Formula	Symmetry	System	Method	Result
Ti₇Zr₅O₂₄	Pc, monoclinic	Nb_Ti, crystallographic site 2a located at 0.35, 0.08, 0.75	HSE06 hybrid DFT	trap level E_t − E_v (0/+1) 4.02 eV; trap depth E_c − E_t (0/+1) 0.81 eV
CuPt-ordered In₂AsP	-	Pᵢ	r2SCAN+rVV10 with HSE06 band edges	trap level E_t − E_v (+1/+2) 0.06 eV; trap depth E_c − E_t (+1/+2) 0.77 eV; trap level E_t − E_v (0/+1) 0.24 eV; trap depth E_c − E_t (0/+1) 0.59 eV